compound & space group & system & method & remark & surface energy γ [J/m²] \\
\hline
cubic CaRhP & P2$_1$3 & (210) surface & r2SCAN & - & 1.24 \\
FeCr2Se4 & C2/m & (110) surface, ending in Se over Cr & r2SCAN & - & 0.70 \\
rhombohedral Bi$_2$MgSnO$_6$ & R3 & (01$\bar{1}$2) surface & r2SCAN & - & 0.77 \\
Cu3Au-type PtNi$_3$ & - & (111) surface, 6.2 Å thick & HSE06 & doubtful: it includes the strain energy of another functional's geometry & 1.03 \\
Ag2Nb3S6 & Cmc21 & (001) surface & r2SCAN & - & 0.62 \\
orthorhombic FeUSe$_3$ & Cmcm & (010) surface, a half-occupied layer of Fe termination above Se & r2SCAN & - & 0.42 \\
Ga2Al3N5 & C2/m & (100) surface, 9.8 Å film & r2SCAN+D3(BJ)-ATM & - & 2.11 \\
cubic BiRhS & P2$_1$3 & (110) surface, S termination above Rh & r2SCAN & - & 1.05 \\
rhombohedral PdAu$_6$ & R$\bar{3}$m & (10$\bar{1}$4) surface & PBEsol & - & 1.24 \\
orthorhombic SrIrSi$_2$ & Cmcm & (001) surface, SrIrSi$_2$ termination above SrIrSi$_2$ & r2SCAN & - & 1.09 \\
cubic GeS$_2$ & I2$_1$3 & (111) surface & r2SCAN+rVV10 & - & 0.35 \\
hexagonal CrGe$_2$ & P6$_2$22 & (0001) surface, non-spin-polarized & PBEsol & - & 1.43 \\